Calculated properties

We ran PET-MAD, harmonic, on a structure that the potential relaxed and DFT didn't on HfBa3Se5 [C2/c, monoclinic] and found that its MLIP ratio of the top to the bottom of the first phonon gap (1 if gapless) is 1, its MLIP zero-point energy E_ZPE is 19.8 meV/atom and its harmonic lattice entropy at 298 K from ML force field phonons is 403.2 J/(mol K).

We ran r2SCAN on La3Ni7Ag2 [R-3m] and found that its formation energy relative to the convex hull is 80 meV/atom, its crystal binding energy relative to isolated atoms is 4.36 eV/atom, its DOS(E_F) is 0.60 per eV per atom, its bare linear specific-heat coefficient γ_b is 16.9 mJ/(mol K²) and its density is 8.78 g/cm3.